| Compound | Symmetry | Case | Functional | Remark | Result | measured |
|---|---|---|---|---|---|---|
| GdNi$_{12}$B$_{6}$ | R$\bar{3}$m, No. 166 | - | r²SCAN | - | volume 10 Å³ per atom | - |
| monoclinic lanthanum oxyorthosilicate | - | - | r²SCAN | - | avg. Bader charge (La) 2.19 e; avg. Bader charge (Si) 3.29 e; avg. Bader charge (O) -1.54 e | - |
| Fe$_{2}$Ge$_{3}$O$_{8}$ | C2/m, No. 12 | - | r2SCAN+U | - | magnetization M 0.0 μ_B/atom | - |
| Y2Mo3O12 | Pba2 | - | r2SCAN shifted to the HSE06 gap | - | long-wavelength index of refraction 1.91; ε$_{inf}$ 3.65; n(589 nm) 1.96; long-wavelength birefringence 0.032; optical anisotropy Δn (589 nm) 0.035; Abbe value 29 | Y2Mo3O12 (phase not stated): refractive index 2.031 (at 589 nm) |
| AlB$_{4}$N$_{5}$ | Imm2, No. 44 | - | WC | - | calculated bandgap energy 3.2 eV | - |
| C$_{5}$FeO$_{5}$ | C2/c, No. 15 | - | LDA+U | doubtful | orientationally averaged effective hole mass (harmonic average) 6.041 m_0 | - |
| YSiF7 | P21 | - | r²SCAN | - | hydrostatic pressure coefficient of the energy gap 44.0 meV/GPa; calculated slope of E$_{g}$ versus the natural logarithm of volume -2.95 eV; calculated slope of the minimum direct gap vs. ln(V/V$_{0}$) -3.17 eV; bulk modulus (K) 67.0 GPa | - |
| IrSiSe | P2$_{1}$/c, No. 14 | (010) surface, Si-terminated, with Se beneath, from the bulk band edges | r²SCAN | - | surface ionisation energy 5.8 eV | - |